Formula & Space group & Theory & Unit-cell volume (14 atoms) [Å³] \\
\hline
CuNi3Sn2Bi & Cm & DFT-PBE & 249.3 \\